Formula; Symmetry; Theory; Remark; Result
Os4B4H; P-3m1; r²SCAN; -; volume of the conventional unit cell (9 atoms) 84.96 Å³
Cu2 S3 Si1; Cmc2_1, no. 36; HSE06; -; conventional cell volume (Z = 4) 428.6 Å³
CrOBr (chromium oxybromide); Pmmn, no. 59; rev-vdW-DF2; -; "unit cell volume 104.3 Å³; number of formula units Z 2"
Ge (germanium); R-3m, no. 166; HSE06; -; "conventional cell volume (hexagonal axes) 57.69 Å³; number of atoms in the cell 3"
SnO2; Pnma; r²SCAN; -; cell volume V (Z = 8) 327.6 Å³
Ba1 Cu4 Sr1; P6/mmm, no. 191; r²SCAN; -; "unit cell volume 139.5 Å³; number of formula units Z 1"
La3 Ni7 Zn2; R-3m, no. 166; r²SCAN; -; "unit cell volume (hexagonal axes) 567.0 Å³; number of formula units Z 3; volume per atom 15.75 Å³"
CaCo2O4; Pnma; PET-OMat-S (machine-learned potential); -; "cell volume V 268.8 Å³; number of formula units Z 4"
Ba3Mg2Cu2Bi4; P-3m1; SevenNet-l3i5+D3(BJ) (machine-learned potential); -; cell volume (11 atoms) 346.8 Å³
InGa4P3Sb2; Cm; PBE; -; "unit-cell volume 515.1 Å³; number of formula units Z 2"
SnS2; Ibam; r²SCAN+rVV10; -; "cell volume 348.1 Å³; number of atoms in the cell 12; volume per atom 29.01 Å³"
Al1 Ga2 S6 Sc1; R3, no. 146; LDA; -; volume of the conventional unit cell (hexagonal axes, 30 atoms) 540.8 Å³
spinel Sn3N4; Fd-3m; PET-OMat-S+D3(BJ) (machine-learned potential); -; "cell volume V 746.5 Å³; number of atoms in the cell 56"
Cu1 In1 O1; Cmme, no. 67; PBEsol; doubtful; "unit cell volume 204.2 Å³; number of formula units Z 4"
Ge1 Hf1 Pd1 Si1; Pmn2_1, no. 31; HSE12; -; volume of the unit cell (Z = 2) 138.4 Å³
baddeleyite titania; -; LDA; -; "conventional cell volume 111.4 Å³; number of formula units Z 4"
Ag3 Hg2 In3 Te8; P-4, no. 81; r²SCAN; -; unit cell volume (16 atoms) 550.8 Å³
Zr3Ti2Pt3; P63/mcm; r²SCAN; -; "unit cell volume 294.6 Å³; number of atoms in the cell 16"
Lu1 P2 Ti2 Zr1; I4mm, no. 107; HSE06; -; volume of the unit cell (Z = 2) 204.2 Å³
As1 Na1 Pt1; P6_3/m, no. 176; r²SCAN; -; unit cell volume (Z = 6) 387.7 Å³
La5 Mg4 Y3; I4/mmm, no. 139; PBEsol; -; "unit-cell volume (24 atoms) 718.5 Å³; volume per atom 29.94 Å³"
ordered Ta1.5Nb0.5W; P4/mmm, no. 123; HSE12; -; "unit cell volume 103.0 Å³; number of atoms in the cell 6"
Co1 In4 Ni8; C2/m, no. 12; PBEsol; -; "unit cell volume (26 atoms) 341.9 Å³; volume per atom 13.15 Å³"
N1 Ti2 Zn1; P6_3/mmc, no. 194; r²SCAN; -; "unit cell volume 104.1 Å³; number of atoms in the cell 8; volume per atom 13.01 Å³"
Br1 S1 Y1; Pmmn, no. 59; r²SCAN+rVV10; -; cell volume V (Z = 2) 174.4 Å³
LiMgBO3 (lithium magnesium borate); C2/c, no. 15; PBE0; -; volume of the unit cell (Z = 8) 452.6 Å³
Rb6BaBi4Zr4O18; P2/m; r²SCAN; -; cell volume V (Z = 1) 620.1 Å³
Co1 La2 O6 Ti1; P4/mmm, no. 123; PBEsol; -; volume of the unit cell (10 atoms) 113.7 Å³
Ho3Mn9Co2B4; P6/mmm; r²SCAN; -; "volume of the conventional unit cell 240.1 Å³; number of atoms in the cell 18"
ScGaInAlN4; Pm; LAK; -; unit-cell volume (8 atoms) 105.5 Å³
S5 Te2 Zn7; R3m, no. 160; PBEsol; -; "volume of the conventional unit cell (hexagonal axes) 905.1 Å³; number of atoms in the cell 42; volume per atom 21.55 Å³"
C26H26F2N2S3; P-1; rVV10; -; volume of the unit cell (118 atoms) 1232 Å³